{"formula": "CoAsTe", "sg": "P213", "xc": "r²SCAN", "cell volume V [Å³]": 214.8, "number of atoms in the cell": 12}
{"formula": "TaNb3C2N2", "sg": "C2/m", "xc": "SevenNet-0 (machine-learned potential)", "unit cell volume [Å³]": 179.6, "number of atoms in the cell": 16}
{"formula": "Ca3WO6", "sg": "P21/c", "xc": "optB88-vdW", "unit cell volume (20 atoms) [Å³]": 258.4, "volume per atom [Å³]": 12.92}
{"formula": "RbLiIrCl6", "sg": "P312", "xc": "PBEsol", "volume of the unit cell (9 atoms) [Å³]": 248.6}
{"formula": "SrAuO2", "sg": "Pmma", "xc": "r²SCAN", "unit cell volume (8 atoms) [Å³]": 124.1}
{"formula": "zinc-blende InP", "sg": "F-43m", "xc": "GFN1-xTB (tight binding)", "volume of the conventional unit cell [Å³]": 213.4, "number of atoms in the cell": 8}
{"formula": "Zr₂NiSb", "sg": "Amm2, No. 38", "xc": "OFR2", "unit-cell volume (8 atoms) [Å³]": 155.5}
{"formula": "GdMgAg2", "sg": "Fm-3m", "xc": "r2SCAN+rVV10", "volume of the conventional unit cell (16 atoms) [Å³]": 339.5}
{"formula": "SbTaC2", "sg": "P63mc", "xc": "PET-OMat-S (machine-learned potential)", "volume of the unit cell [Å³]": 166.3, "number of atoms in the cell": 8}
{"formula": "Pd₃₈Zn₆As", "sg": "Amm2, No. 38", "xc": "r²SCAN", "unit-cell volume (Z = 2) [Å³]": 1337}
{"formula": "beta-LiAsSe₂", "xc": "PBE", "volume of the conventional unit cell [Å³]": 361.8, "number of formula units Z": 4}
{"formula": "Cu₃SiSe₄", "sg": "I4̄2m, No. 121", "xc": "r²SCAN", "cell volume (16 atoms) [Å³]": 328.0}
{"formula": "MgZnY", "sg": "P6̄2m, No. 189", "xc": "r²SCAN", "conventional cell volume (9 atoms) [Å³]": 214.7}
{"formula": "LaAuZn₂In", "sg": "F222, No. 22", "xc": "r²SCAN", "unit cell volume (20 atoms) [Å³]": 428.5}
{"formula": "K₂HgZnAs₂", "sg": "P6̄m2, No. 187", "xc": "PBEsol", "volume of the conventional unit cell [Å³]": 167.3, "number of formula units Z": 1}
{"formula": "La₄IrO₇", "sg": "C2/m, No. 12", "xc": "PBEsol", "unit cell volume [Å³]": 362.5, "number of atoms in the cell": 24}
{"formula": "NbO₂", "sg": "I4₁/amd, No. 141", "xc": "r²SCAN", "unit cell volume [Å³]": 141.8, "number of formula units Z": 4, "volume per atom [Å³]": 11.82}
{"formula": "ZnVF₆", "sg": "P1̄, No. 2", "xc": "r2SCAN+U", "unit cell volume (Z = 1) [Å³]": 98.48}
{"formula": "Ga5Al3AsSb7", "sg": "Pmm2", "xc": "PET-OMAD-S (machine-learned potential)", "cell volume V (16 atoms) [Å³]": 447.1}
{"formula": "CeNi4Si", "sg": "Cmmm", "xc": "r²SCAN", "cell volume (Z = 2) [Å³]": 162.2}
{"formula": "Ta₄Ga₂N", "sg": "Pbam, No. 55", "xc": "r2SCAN+rVV10", "volume of the unit cell [Å³]": 214.2, "number of atoms in the cell": 14}
{"formula": "Al₂CO", "sg": "Pna2₁, No. 33", "xc": "PBE", "conventional cell volume [Å³]": 182.4, "number of atoms in the cell": 16}
{"formula": "W₂MoSi₆", "sg": "C222, No. 21", "xc": "PBE", "cell volume [Å³]": 245.2, "number of formula units Z": 2}
{"formula": "Cs3LaF6", "sg": "R-3", "xc": "r²SCAN", "unit cell volume (hexagonal axes, Z = 6) [Å³]": 1675, "volume per atom [Å³]": 27.91}
{"formula": "(H₃O)₄HfTaF₁₂", "sg": "P1̄, No. 2", "xc": "r2SCAN+rVV10", "cell volume V (30 atoms) [Å³]": 299.1}
{"formula": "AgPd₇Al", "sg": "Imm2, No. 44", "xc": "r²SCAN", "conventional cell volume [Å³]": 270.4, "number of formula units Z": 2, "volume per atom [Å³]": 15.02}
{"formula": "Na₅Pb", "sg": "C2/m, No. 12", "xc": "r²SCAN", "conventional cell volume (Z = 2) [Å³]": 377.0}
{"formula": "LiLaTiO₄", "sg": "P4/nmm, No. 129", "xc": "PET-OMAD-S (machine-learned potential)", "remark": "doubtful: it relaxed to a cell whose proportions differ from the given one's by over 8%", "unit cell volume (Z = 2) [Å³]": 167.7}
{"formula": "BiCdSe₂Br", "sg": "Pnma, No. 62", "xc": "HSE06+D3", "volume of the unit cell [Å³]": 521.0, "number of formula units Z": 4, "volume per atom [Å³]": 26.05}
{"formula": "C15 LuFe2", "sg": "Fd-3m", "xc": "LAK", "unit cell volume [Å³]": 412.8, "number of formula units Z": 8}
{"formula": "MoSi₂C₃", "sg": "Imm2, No. 44", "xc": "PBEsol", "volume of the conventional unit cell [Å³]": 133.9, "number of formula units Z": 2}
{"formula": "InMoO₄(OH)", "sg": "P1̄, No. 2", "xc": "HSE06+D3", "unit cell volume (16 atoms) [Å³]": 233.3}